Calculated properties

Crystal	Space group	System	Method	Remark	Defect formation energy [eV]
orthorhombic Ga6AlP4As3	Imm2, orthorhombic	neutral vacancy on the Ga sublattice (site 5 of 6), 28-atom cell, from the pure elements	LDA	doubtful: it includes the strain energy of another functional's geometry	3.89
orthorhombic ordered Ga0.5Al0.5N	Pmc2_1, orthorhombic	neutral vacancy on the N sublattice, site 2a at 0 0.17 0.39, N-rich	r²SCAN	-	5.21
monoclinic SbSe	C2/m, monoclinic	neutral interstitial Se, 36-atom cell, Sb-rich	HSE06+D3(BJ)	doubtful: it includes the strain energy of another functional's geometry	0.48
tetragonal intermetallic TiWRu3Co3	P4mm, tetragonal	neutral vacancy on the Co sublattice (next to 4 Co, 4 Ru and 4 W), 32-atom cell, from the pure elements	optPBE-vdW	doubtful: it includes the strain energy of another functional's geometry	2.00
orthorhombic YB (yttrium boride)	Cmcm, orthorhombic	neutral interstitial H atom, 36-atom cell, B-rich	HSE06	doubtful: it includes the strain energy of another functional's geometry	-0.80
orthorhombic Fe14CoGe (iron cobalt germanide)	Cmmm, orthorhombic	neutral vacancy on the Fe sublattice (site 1 of 6), 32-atom cell, from the pure elements	r²SCAN	-	2.28
triclinic CdSnSe2 (cadmium tin selenide)	P-1, triclinic	neutral antisite Cd on the Sn sublattice (site 2 of 2), 24-atom cell, from the pure elements	LDA	doubtful: it includes the strain energy of another functional's geometry	0.10
tetragonal Pd12Au3Sb (palladium gold antimonide)	P4/mmm, tetragonal	neutral antisite Au on the Pd sublattice (site 5 of 5), 32-atom cell, from the pure elements	SevenNet-l3i5 (machine-learned potential)	-	0.05
monoclinic ordered Sn0.5Ge0.5S0.25Te0.75	Pm, monoclinic	neutral vacancy on the Sn sublattice (2-fold site), 32-atom cell, from the pure elements	HSE06	doubtful: it includes the strain energy of another functional's geometry	1.63
trigonal intermetallic UPdGa	P31m, trigonal	neutral vacancy on the Ga sublattice, 27-atom cell, from the pure elements	PBEsol	-	2.22
Heusler Co2FeGa	-	neutral vacancy on the Co sublattice, Co-rich	r²SCAN	-	1.30
cubic K2VBr6 (potassium vanadium bromide)	Fm-3m, cubic	neutral vacancy on the K sublattice, 36-atom cell, from the pure elements	mBEEF	doubtful: it includes the strain energy of another functional's geometry	4.12
TaRuSi	P21/m	neutral Ta vacancy (next to 7 Ru and 5 Si), 36-atom cell, from the pure elements	r²SCAN+D3(BJ)	-	3.45
tetragonal intermetallic CrIr2Zn	P4/mmm, tetragonal	neutral interstitial H atom, 32-atom cell, from the pure elements	MACE-MPA-0 (machine-learned potential)	-	0.21
ZrNiInSe3	Cmcm	neutral Zr vacancy, 36-atom cell, from the pure elements	HSE06	doubtful: it includes the strain energy of another functional's geometry	5.28
orthorhombic intermetallic RhPtAl2	Cmmm, orthorhombic	neutral antisite Rh on the Al sublattice, 32-atom cell, from the pure elements	WC	doubtful: it includes the strain energy of another functional's geometry	1.43
Mg3Ni20B6	Fm-3m	neutral B vacancy, B-rich	r²SCAN	-	2.58
KMnCl3	P-1	neutral Cl vacancy (site 1 of 3), 30-atom cell, from the pure elements	HSE06	-	4.27
cubic Ba6ZrS8 (barium zirconium sulfide)	Fm-3m, cubic	neutral vacancy on the Ba sublattice, 30-atom cell, from the pure elements	SevenNet-l3i5 (machine-learned potential)	-	5.02
Fr2KCdF6	I4/m	neutral F vacancy (site 1 of 2), 30-atom cell, from the pure elements	HSE06	doubtful: it includes the strain energy of another functional's geometry	-0.36
rhombohedral NaZnSeH	R-3m, rhombohedral	neutral antisite Na on the Zn sublattice, 32-atom cell, from the pure elements	PET-MAD-S 1.6 (machine-learned potential)	-	1.11
rhombohedral intermetallic Ir4Rh	R-3m, rhombohedral	neutral interstitial O atom, 35-atom cell, Rh-rich	PBEsol	-	1.73
tetragonal pentatantalum trisilicide	-	neutral vacancy on the Ta sublattice, site 4b at 0 0.5 0.25, Ta-rich	r²SCAN	-	2.45
orthorhombic ZrNb2MoS8 (zirconium niobium molybdenum sulfide)	Imm2, orthorhombic	neutral interstitial H atom, 24-atom cell, from the pure elements	MS-B86bl	doubtful: it includes the strain energy of another functional's geometry	-0.33
monoclinic Na2NiPbO4 (sodium nickel lead oxide)	P2/m, monoclinic	neutral antisite Pb on the Ni sublattice, 32-atom cell, from the pure elements	HSE06	doubtful: it includes the strain energy of another functional's geometry	2.93
tetragonal intermetallic Au2Cu2Sn	P4/mbm, tetragonal	neutral vacancy on the Sn sublattice, 30-atom cell, from the pure elements	PBEsol	doubtful	1.35
monoclinic Ba2GeTe5	Cm, monoclinic	neutral interstitial Te, 32-atom cell, from the pure elements	PBEsol	-	0.33
tetragonal intermetallic Sc8Ag4Ga3Sn	P4/mmm, tetragonal	neutral vacancy on the Ga sublattice, Ga-rich	r²SCAN	-	2.00
hexagonal intermetallic ZrPdSn	P6_3/mmc, hexagonal	neutral vacancy on the Sn sublattice, 36-atom cell, from the pure elements	r²SCAN+SOC	-	1.98
hexagonal intermetallic SrRh3Zn2	P6/mmm, hexagonal	neutral vacancy on the Zn sublattice, Zn-rich	r²SCAN	-	2.29
triclinic NaYP2S6	P-1, triclinic	neutral vacancy on the S sublattice (site 3 of 6), 40-atom cell, from the pure elements	r²SCAN+D3(BJ)-ATM	doubtful: it includes the strain energy of another functional's geometry	1.68
Ti3GeN	Cmcm	neutral N vacancy, N-rich	r²SCAN	-	4.67